Simulation summary

compound	symmetry	method	result
NaMnSnS$_4$	P2/m	DFT-PBE	volume of the unit cell (Z = 1) 156.2 Å³
SnMoSe$_4$	P$\bar{6}$m2	DFT (LDA)	volume of the unit cell (Z = 1) 129.4 Å³
Y$_6$Mg$_{23}$Ga	Fm$\bar{3}$m	DFT-r2SCAN	volume of the unit cell (120 atoms) 2935 Å³; volume per atom 24.46 Å³
VRuPt$_2$	P4/mmm	SevenNet-l3i5 (machine-learned potential)	volume of the unit cell 57.90 Å³; number of formula units Z 1